{"compound": "Ta2PdAu3", "space_group": "P4mm", "method": "LDA", "average DOS within approximately ±0.2 eV of the Fermi level [states/eV per atom]": 0.651}
{"compound": "tetragonal BaRu2AsP", "space_group": "I4mm", "method": "LDA", "average DOS within approximately ±0.2 eV of the Fermi level [states/eV per atom]": 0.336}